DFT results

* BiP3S6 (P21/m): rVV10 volume of the conventional unit cell 453.1 Å³, number of atoms in the cell 20
* Ga2Al2NAs3 (Cm): r²SCAN volume of the conventional unit cell (Z = 2) 305.4 Å³
* rhombohedral Co2 Ga1 Pt1 Sc4 (R3̄m, No. 166): r2SCAN+rVV10 volume of the conventional unit cell (hexagonal axes, 24 atoms) 404.8 Å³, volume per atom 16.87 Å³
* trigonal Cl1 Mn2 Sb1 (P3m1, No. 156): GGA-PBEsol (remark: doubtful: the cell's symmetry or starting geometry may have kept it from a lower structure) volume of the conventional unit cell 101.0 Å³, number of formula units Z 1
* orthorhombic In3 N2 P1 (Imm2, No. 44): MACE-MPA-0 (machine-learned potential) volume of the conventional unit cell 225.0 Å³, number of formula units Z 2
* GaCrGeS5 (P2/c): r2SCAN+rVV10 volume of the conventional unit cell (64 atoms) 1324 Å³
* tetragonal Al1 In2 Sb3 (I4/mmm, No. 139): r²SCAN volume of the conventional unit cell 320.0 Å³, number of atoms in the cell 12
* monoclinic Nb1 P2 Ta1 (Pc, No. 7): r²SCAN volume of the conventional unit cell (8 atoms) 126.8 Å³, volume per atom 15.85 Å³